Computed values

Crystal & Symmetry & Method & net magnetisation per formula unit [Bohr magnetons] \\
\hline
TiVO$_4$ & Cmmm & revPBE & 1.00 \\
SrTiF6 & P42/mcm & r²SCAN & 0.00 \\
Na3ZnSb3 & C2/m & r2SCAN+rVV10 & 0.00 \\
Sc$_2$H$_2$S & P-3m1 & r²SCAN & 0.00 \\